crystal & space group & system & theory & result \\
\hline
CaY2Ni9 & R3m & - & r2SCAN & magnetic moment 0.2 Bohr magnetons per atom \\
film of cubic lutetium oxide (100) on pyrochlore lanthanum stannate (100) & - & - & r2SCAN+rVV10 with HSE06 band edges & valence band offset E$_{v}$(Lu$_{2}$O$_{3}$) − E$_{v}$(La$_{2}$Sn$_{2}$O$_{7}$) -0.0971 eV; conduction band offset E$_{c}$(Lu$_{2}$O$_{3}$) − E$_{c}$(La$_{2}$Sn$_{2}$O$_{7}$) 1.18 eV \\
Pb$_{2}$B$_{2}$O$_{5}$ & P1 & electrons as charge carriers & r2SCAN+SOC & (S²σ/τ)_max at room temperature 6.0 ×10¹⁰ W/(m K² s); (S²σ/τ)_max at T = 600 K 14 ×10¹⁰ W/(m K² s); (S²σ/τ)_max at T = 900 K 19 ×10¹⁰ W/(m K² s) \\
Co$_{6}$GaGe & P$\bar{6}$m2 & - & r2SCAN & max. atomic moment 1.78 Bohr magnetons; saturation magnetisation μ_0M_s 1.23 T; magnitude of the spin polarization at the Fermi level 53 %; energy by which FM order is favored over the best competing order 21 meV per magnetic atom \\